{"compound": "RbLaSiS4", "space_group": "Pnma", "method": "DFT (r2SCAN)", "conduction-band density of states effective mass [mₑ]": 3.48, "DOS effective mass md* for holes [mₑ]": 3.06, "minimum interband spacing to the next-higher band over near-edge electron states [eV]": 0.00, "smallest principal value of the conduction-band effective mass tensor [mₑ]": 1.10, "magnitude of the exchange splitting of the conduction band edge [eV]": 0.00, "splitting between the lowest and next conduction bands at the conduction band minimum [eV]": 0.00}
{"compound": "spinel ZnAl₂S₄", "method": "r²SCAN+rVV10", "conduction-band density of states effective mass [mₑ]": 0.89, "DOS effective mass md* for holes [mₑ]": 5.62, "minimum interband spacing to the next-higher band over near-edge electron states [eV]": 0.00, "smallest principal value of the conduction-band effective mass tensor [mₑ]": 0.43, "electron effective mass in the heaviest direction [mₑ]": 0.43, "magnitude of the exchange splitting of the conduction band edge [eV]": 0.00}
{"compound": "Cd₅Te₄Se", "space_group": "P3m1", "method": "r²SCAN+rVV10, without spin-orbit coupling, at 300 K", "conduction-band density of states effective mass [mₑ]": 0.13, "DOS effective mass md* for holes [mₑ]": 1.27}
{"compound": "LiSbO₃", "space_group": "Pnna", "method": "r²SCAN+rVV10", "conduction-band density of states effective mass [mₑ]": 0.44, "DOS effective mass md* for holes [mₑ]": 3.40, "minimum interband spacing to the next-higher band over near-edge electron states [eV]": 1.91, "smallest principal value of the conduction-band effective mass tensor [mₑ]": 0.39, "electron effective mass in the heaviest direction [mₑ]": 0.56, "magnitude of the exchange splitting of the conduction band edge [eV]": 0.00}